DFT results

We ran RPBE on the LaNi<sub>2</sub>Zn<sub>3</sub> (10-10) surface in P6/mmm, hexagonal and found that its RPBE E<sub>ads</sub>(N<sub>2</sub>, molecular) is -0.33 eV.